Computed values

MgInAlO4 (space group P4122) | r2SCAN (remark: signs depend on the cell's orientation) | linear electrooptic coefficient r41 (electronic only) 0.00 pm/V
ScPtPd₂ (space group P4/mmm, tetragonal) | r2SCAN | minimum optical phonon frequency ω_min at the Γ point (imaginary modes negative) 124.2 1/cm
Cu₂AuAsSe₄ (space group I4̄2m, tetragonal), holes | r²SCAN + spin-orbit coupling (remark: The undoped crystal's own electrons and holes change the coefficient by 10 μV/K or more up to 10²¹ per cm³ at 300 K, up to 10²¹ at 600 K and up to 10²¹ at 900 K, and the second set's often at heavier doping and lower temperature too. Those values hang on the overlap, and on giving electrons and holes the same relaxation time. r2SCAN can close a real gap) | 300 K Seebeck coefficient when doped to 1e+18 carriers per cubic centimeter 24 uV/K | 300 K Seebeck coefficient when doped to 1e+19 carriers per cubic centimeter 24 uV/K | 300 K Seebeck coefficient when doped to 1e+20 carriers per cubic centimeter 27 uV/K | 300 K Seebeck coefficient when doped to 1e+21 carriers per cubic centimeter 32 uV/K
SrAgP (space group P6₃/mmc, hexagonal), P 2p core level, reference: CoP, in space group 62 | r2SCAN | electron binding energy with the valence band edge Ev taken as zero 128.31 eV | BE shift -1.19 eV | initial-state core-level shift -1.49 eV | screening correction to the initial-state core-level shift 0.29 eV
Ba₂HfSe₄ (space group I4/mmm, tetragonal), electrons | HSE06 + spin-orbit coupling | 900 K Seebeck coefficient when doped to 1e+18 carriers per cubic centimeter -519 uV/K | 900 K Seebeck coefficient when doped to 1e+19 carriers per cubic centimeter -327 uV/K | 900 K Seebeck coefficient when doped to 1e+20 carriers per cubic centimeter -134 uV/K
Ba₄InTe₅ (space group I4, tetragonal) | r²SCAN+rVV10 | absolute local spin moment on In including SOC 0.19 Bohr magnetons
Ba2MgRh (space group R3m) | r²SCAN+rVV10 | CIE L* 75 | a* coordinate in CIELAB color space -3 | CIE b* -1 | chroma (C*ab) 3
InNp₂F₈ (space group C2/m, monoclinic) | HSE06 | calculated minimum direct band gap 0.33 eV